First-principles data

DD-r2SCANH with spin-orbit coupling run on Cs₃AgO (P6₃/mmc) finished: DD-r2SCANH minimum direct gap minus fundamental gap = 0.04 eV